Simulation summary

formula; space group; functional; remark; result
CoNi2CuSn4; P3m1; DFT (LDA); -; "conventional cell volume (Z = 1) 131.8 Å³; volume per atom 16.48 Å³"
cubic Ni7Ir; Fm-3m; DFT-PBEsol; -; "conventional cell volume (Z = 4) 350.2 Å³; volume per atom 10.94 Å³"
hexagonal Ir3LaGe2; P6/mmm; optB88-vdW; -; conventional cell volume (Z = 1) 108.6 Å³
cubic NiIrTi6; Pm-3; DFT-r2SCAN; -; "conventional cell volume 122.2 Å³; number of atoms in the cell 8"
rhombohedral Ag2LaZn; R-3m; DFT-HSE06; -; conventional cell volume (hexagonal axes, 12 atoms) 276.6 Å³
rhombohedral Co3Sr2Ge; R-3m; DFT-HSE06; doubtful: the cell isn't fully relaxed; "conventional cell volume (hexagonal axes) 372.4 Å³; number of formula units Z 3"
tetragonal MoTa2Cd; P4/mmm; LAK; -; "conventional cell volume 75.42 Å³; number of atoms in the cell 4"
cubic HfBa6O8; Fm-3m; DFT-r2SCAN; -; "conventional cell volume 1243 Å³; number of atoms in the cell 60"
KCrPO4; Pmn21; DFT-r2SCAN; -; "conventional cell volume (14 atoms) 211.8 Å³; volume per atom 15.13 Å³"
orthorhombic AuLa; Pnma; DFT-r2SCAN; -; conventional cell volume (Z = 4) 221.3 Å³
rhombohedral Al3InNSb3; R3m; DFT-PBEsol; -; "conventional cell volume (hexagonal axes, 24 atoms) 612.1 Å³; volume per atom 25.50 Å³"
orthorhombic PbIn2Ti3; Pmma; DFT-r2SCAN; -; "conventional cell volume 238.8 Å³; number of formula units Z 2"
rhombohedral AlB4P5; R3m; PET-MAD-S 1.6 (machine-learned potential); -; "conventional cell volume (hexagonal axes) 393.4 Å³; number of atoms in the cell 30"
monoclinic ZrHf3N2; C2/m; DFT-r2SCAN; -; "conventional cell volume 376.8 Å³; number of formula units Z 4"
monoclinic WV3Li2N6; C2/m; DFT-r2SCAN; -; "conventional cell volume 206.4 Å³; number of atoms in the cell 24; volume per atom 8.600 Å³"
orthorhombic NbTiZr4N6; Amm2; DFT-r2SCAN; -; conventional cell volume (Z = 2) 273.9 Å³
hexagonal Ga2Y; P6/mmm; DFT-PBEsol; -; conventional cell volume (3 atoms) 60.64 Å³
tetragonal AlGaAg2Te4; I-4; HSE06+D3; -; "conventional cell volume 467.5 Å³; number of atoms in the cell 16"
rhombohedral AlB6As7; R3; PET-OMat-S (machine-learned potential); -; "conventional cell volume (hexagonal axes) 638.7 Å³; number of formula units Z 3"
KCuZnO2; C2/m; MACE-MPA-0 (machine-learned potential); -; "conventional cell volume 328.0 Å³; number of formula units Z 4; volume per atom 16.40 Å³"
Hf3Zr2TiAu3Cu3; Cmm2; SevenNet-0 (machine-learned potential); -; conventional cell volume (Z = 2) 428.7 Å³
tetragonal AlCuMg2Se4; I-42m; vdW-DF; -; conventional cell volume (Z = 2) 413.8 Å³
tetragonal Bi2Yb4O; I4/mmm; vdW-DF2; -; "conventional cell volume 385.1 Å³; number of atoms in the cell 14"
rock-salt InP; Fm-3m; DFT-PBE; -; conventional cell volume (Z = 4) 168.9 Å³